Simulation summary

Formula & Space group & Theory & Result \\
\hline
Ti2CN & #59 & GGA-PBEsol & unit cell volume (Z = 2) 76.67 Å³ \\
HfZr2N3 & #10 & GGA-PBE & volume of the conventional unit cell (12 atoms) 144.1 Å³; volume per atom 12.01 Å³ \\